Simulation summary

We ran PBEsol on intermetallic Ti5Li3 in P4/mmm (remark: without LO-TO splitting) and found that its ω_max(Γ) is 343 1/cm. When CaYO2(O2) in Cm is calculated with r2SCAN (remark: without LO-TO splitting), the ω_max(Γ) is 1198 1/cm. When intermetallic ScMnNi4 in F-43m is calculated with r2SCAN (remark: without LO-TO splitting), the ω_max(Γ) is 369 1/cm. We ran SevenNet-l3i5 (machine-learned potential) on the vanadium tungsten antimonide V3W3Sb2 in R32 (remark: without LO-TO splitting) and found that its ω_max(Γ) is 257 1/cm. We ran r2SCAN on CaAg2SiF8 in P2/m (remark: has imaginary modes; without LO-TO splitting) and found that its ω_max(Γ) is 753 1/cm. We ran MACE-MPA-0 (machine-learned potential) on the molybdenum cobalt silicide MoCoSi in P-62m (remark: without LO-TO splitting) and found that its ω_max(Γ) is 396 1/cm. We ran r2SCAN on CBBF (CsBe2(BO3)F2) in R32 (remark: without LO-TO splitting) and found that its ω_max(Γ) is 1297 1/cm. When intermetallic V2ZrCo3 in P4/mmm is calculated with PBEsol (remark: without LO-TO splitting), the ω_max(Γ) is 277 1/cm. We ran r2SCAN+U on Sr3NbV2O9 in P2 (remark: has imaginary modes; without LO-TO splitting) and found that its ω_max(Γ) is 818 1/cm. We ran PBEsol on A15 trivanadium silicide in Pm-3n (-3% uniaxial strain along [110], other dimensions held) (remark: without LO-TO splitting) and found that its ω_max(Γ) is 388 1/cm. We ran LDA on the magnesium bismuth telluride MgBi2Te4 in R-3m (remark: without LO-TO splitting) and found that its ω_max(Γ) is 212 1/cm. We ran r2SCAN+rVV10 on the mercury cadmium selenide HgCd2Se3 in Cc (remark: without LO-TO splitting) and found that its ω_max(Γ) is 193 1/cm. We ran r2SCAN+rVV10 on C7H7CaNO6 in C2/c (remark: without LO-TO splitting) and found that its ω_max(Γ) is 3473 1/cm. We ran MACE-MPA-0 (machine-learned potential) on eta-Sn4Au in Ccce (+1.6% uniaxial strain along [001], other dimensions held) (remark: without LO-TO splitting) and found that its ω_max(Γ) is 117 1/cm. When BaAl4S7 in Pmn21 is calculated with r2SCAN (remark: without LO-TO splitting), the ω_max(Γ) is 554 1/cm. When intermetallic DyNi4Sn in Cmmm is calculated with PET-OMat-S (machine-learned potential) (remark: without LO-TO splitting), the ω_max(Γ) is 309 1/cm.